Simulation summary

[DFT (r2SCAN)] Hf2Zr3 (C2/c): E above hull = 39 meV atom⁻¹, atomization energy per atom = 5.95 eV/atom, D(E_F) = 0.71 per eV per atom, bare electronic specific heat coefficient γ = 8.30 mJ/(mol K²), ρ_calc = 9.09 g/cm³, heat of formation with spin-orbit effects included = 0.010 eV/atom
[DFT (r2SCAN)] Sc3HfGa4 (Pmma): E above hull = 113 meV atom⁻¹, atomization energy per atom = 4.28 eV/atom, D(E_F) = 0.50 per eV per atom, bare electronic specific heat coefficient γ = 9.36 mJ/(mol K²), ρ_calc = 6.67 g/cm³, heat of formation with spin-orbit effects included = -0.551 eV/atom
[DFT (r2SCAN)] MgAg2Al (P4/mmm): E above hull = 28 meV atom⁻¹, atomization energy per atom = 2.89 eV/atom, D(E_F) = 0.21 per eV per atom, bare electronic specific heat coefficient γ = 1.96 mJ/(mol K²), ρ_calc = 6.59 g/cm³
[DFT (r2SCAN)] FeIrB (Fdd2): E above hull = 51 meV atom⁻¹, atomization energy per atom = 6.19 eV/atom, D(E_F) = 0.42 per eV per atom, bare electronic specific heat coefficient γ = 3.00 mJ/(mol K²), ρ_calc = 12.28 g/cm³, heat of formation with spin-orbit effects included = -0.185 eV/atom
[DFT (r2SCAN)] Sr2IrPtN (P4/mmm): E above hull = 69 meV atom⁻¹, atomization energy per atom = 4.96 eV/atom, D(E_F) = 0.19 per eV per atom, bare electronic specific heat coefficient γ = 2.25 mJ/(mol K²), ρ_calc = 8.89 g/cm³, heat of formation with spin-orbit effects included = -0.680 eV/atom
[DFT (r2SCAN)] fcc NiH: E above hull = 6 meV atom⁻¹, atomization energy per atom = 3.50 eV/atom, D(E_F) = 0.37 per eV per atom, bare electronic specific heat coefficient γ = 1.74 mJ/(mol K²), ρ_calc = 7.96 g/cm³
[DFT (r2SCAN)] Sc2Zn16Ge (R3m): E above hull = 27 meV atom⁻¹, atomization energy per atom = 2.05 eV/atom, D(E_F) = 0.27 per eV per atom, bare electronic specific heat coefficient γ = 12.0 mJ/(mol K²), ρ_calc = 6.98 g/cm³
[DFT (r2SCAN)] Hf5Mn4Cu (P4/mmm): E above hull = 121 meV atom⁻¹, atomization energy per atom = 4.90 eV/atom, D(E_F) = 0.87 per eV per atom, bare electronic specific heat coefficient γ = 20.5 mJ/(mol K²), ρ_calc = 11.62 g/cm³, heat of formation with spin-orbit effects included = -0.051 eV/atom
[DFT (r2SCAN)] BaCu3Ga2 (C2/m): E above hull = 65 meV atom⁻¹, atomization energy per atom = 3.46 eV/atom, D(E_F) = 0.49 per eV per atom, bare electronic specific heat coefficient γ = 6.90 mJ/(mol K²), ρ_calc = 6.46 g/cm³
[DFT (r2SCAN)] Zr4RhBi2 (I4/mcm): E above hull = 29 meV atom⁻¹, atomization energy per atom = 5.24 eV/atom, D(E_F) = 0.43 per eV per atom, bare electronic specific heat coefficient γ = 7.21 mJ/(mol K²), ρ_calc = 8.78 g/cm³, heat of formation with spin-orbit effects included = -0.534 eV/atom
[DFT (r2SCAN)] Sc2ZrZn (P4/mmm): E above hull = 33 meV atom⁻¹, atomization energy per atom = 4.00 eV/atom, D(E_F) = 0.92 per eV per atom, bare electronic specific heat coefficient γ = 8.64 mJ/(mol K²), ρ_calc = 4.83 g/cm³
[DFT (r2SCAN)] CaPt6Ga4 (P-6m2): E above hull = 0.0 meV atom⁻¹, atomization energy per atom = 5.13 eV/atom, D(E_F) = 0.32 per eV per atom, bare electronic specific heat coefficient γ = 8.1 mJ/(mol K²), ρ_calc = 13.7 g/cm³, heat of formation with spin-orbit effects included = -0.774 eV/atom